DFT results

r2SCAN+rVV10 predicts that orthorhombic Tl$_2$PdBr$_2$Cl$_2$ [#65] has a conventional cell volume (14 atoms) of 435.8 Å³.
DFT (r2SCAN) gives cubic Co$_8$GeS$_8$ [#225] a conventional cell volume of 1061 Å³ and a number of atoms in the cell of 68.
optB88-vdW predicts that trigonal Pt$_3$SSe$_5$ [#156] has a conventional cell volume (Z = 1) of 192.1 Å³ and a volume per atom of 21.34 Å³.
DFT (r2SCAN) predicts that tetragonal ZrCrP [#129] has a conventional cell volume of 92.40 Å³, a number of atoms in the cell of 6 and a volume per atom of 15.40 Å³.
r2SCAN+U predicts that Ra2Fe2GeO7 [P21] has a conventional cell volume of 411.6 Å³, a number of atoms in the cell of 24 and a volume per atom of 17.15 Å³.
DFT-PBEsol predicts that tetragonal Lu$_3$Co$_2$Zn [#123] has a conventional cell volume (6 atoms) of 106.4 Å³.
DFT-PBE gives LaMo4P12 [Im-3] a conventional cell volume (34 atoms) of 590.6 Å³.
rigid-ion Morse (force field) gives orthorhombic strontium zirconate [#62] a conventional cell volume (20 atoms) of 280.5 Å³ and a volume per atom of 14.03 Å³.
SevenNet-l3i5 (machine-learned potential) predicts that tetragonal SrNi$_2$Ga$_2$ [#129] has a conventional cell volume of 182.5 Å³, a number of atoms in the cell of 10 and a volume per atom of 18.25 Å³.
SevenNet-0 (machine-learned potential) predicts that cubic InNbO$_4$ (indium niobate) [#216] has a conventional cell volume (Z = 4) of 735.3 Å³ and a volume per atom of 30.64 Å³.
MACE-MPA-0 (machine-learned potential) gives Au4Si [C2221] (remark: doubtful) a conventional cell volume (20 atoms) of 378.8 Å³.
MACE-MPA-0 (machine-learned potential) predicts that rhombohedral Ga$_4$BAs$_3$Sb$_2$ [#160] has a conventional cell volume (hexagonal axes, Z = 3) of 711.7 Å³.
DFT-PBEsol predicts that MgLaSc2Pd4 [R-3m] has a conventional cell volume (hexagonal axes, 24 atoms) of 459.2 Å³.
DFT (r2SCAN) predicts that monoclinic Mn$_4$N$_3$ [#12] has a conventional cell volume of 286.7 Å³, a number of atoms in the cell of 28 and a volume per atom of 10.24 Å³.
MEAM (force field) gives Fe3Co4Ni [Amm2] a conventional cell volume of 181.8 Å³ and a number of formula units Z of 2.
r2SCAN+D3(BJ)-ATM predicts that triclinic Ba$_3$SrN$_4$Cl$_2$ [#1] has a conventional cell volume of 223.8 Å³, a number of formula units Z of 1 and a volume per atom of 22.38 Å³.
DFT (r2SCAN) gives orthorhombic Li$_2$CaSi [#59] a conventional cell volume of 166.2 Å³, a number of atoms in the cell of 8 and a volume per atom of 20.77 Å³.
PET-MAD-S 1.6 (machine-learned potential) gives tetragonal CaFe$_2$P$_2$ [#139] a conventional cell volume (Z = 2) of 143.4 Å³.
DFT-PBEsol gives tetragonal SrPbSnTiO$_6$ [#99] a conventional cell volume of 128.1 Å³, a number of formula units Z of 1 and a volume per atom of 12.81 Å³.
r2SCAN+rVV10 predicts that tetragonal LiMnP [#93] has a conventional cell volume of 190.7 Å³ and a number of formula units Z of 4.
DFT-PBE gives face-centered cubic lithium a conventional cell volume of 78.80 Å³, a number of atoms in the cell of 4 and a volume per atom of 19.70 Å³.
DFT (r2SCAN) predicts that orthorhombic CaYCuS$_3$ [#63] has a conventional cell volume (24 atoms) of 495.4 Å³ and a volume per atom of 20.64 Å³.
MACE-MPA-0 (machine-learned potential) gives trigonal ordered Al$_{0.125}$Ga$_{0.875}$N [#156] a conventional cell volume of 185.0 Å³ and a number of atoms in the cell of 16.
DFT-PBEsol predicts that Pt2Zn4GaSi [P-6m2] has a conventional cell volume of 121.4 Å³ and a number of formula units Z of 1.
r2SCAN+rVV10 predicts that monoclinic CuHg$_3$AlO$_5$ [#14] has a conventional cell volume of 542.8 Å³ and a number of formula units Z of 4.
r2SCAN+rVV10 gives PbZn3Se3Te [R3m] a conventional cell volume (hexagonal axes, Z = 3) of 654.4 Å³.
DFT-PBEsol predicts that TaZrSe2 [P63/mmc] has a conventional cell volume of 167.0 Å³ and a number of formula units Z of 2.
r2SCAN+rVV10 gives trigonal YCu$_5$S$_4$ [#162] a conventional cell volume (60 atoms) of 995.4 Å³ and a volume per atom of 16.59 Å³.
DFT (r2SCAN) gives tetragonal Sc$_3$SiSb [#139] a conventional cell volume (20 atoms) of 449.0 Å³.
PET-OMat-S (machine-learned potential) predicts that tetragonal CoAu$_4$Ni$_2$Cu [#99] has a conventional cell volume (Z = 1) of 115.9 Å³.
DFT-PBE predicts that orthorhombic KLaZr$_2$O$_6$ [#25] has a conventional cell volume of 144.6 Å³, a number of atoms in the cell of 10 and a volume per atom of 14.46 Å³.
SevenNet-l3i5 (machine-learned potential) predicts that tetragonal Nb$_5$Mo$_4$Ru [#123] has a conventional cell volume (10 atoms) of 168.7 Å³ and a volume per atom of 16.87 Å³.